We ran r2SCAN on La3NiInS7 (P63) (at 300 K) and found that its κL along a in a single 100 nm grain is 0.76 W m⁻¹ K⁻¹, its b-axis lattice thermal conductivity of a single 100 nm grain is 0.76 W m⁻¹ K⁻¹ and its grain-interior phonon thermal conductivity parallel to c at 100 nm grain size is 1.2 W m⁻¹ K⁻¹.

When CuGd₃O₆ (P-1) is calculated with SevenNet-0+D3(BJ) (machine-learned potential), the formation energy per atom is -2.82 eV/atom.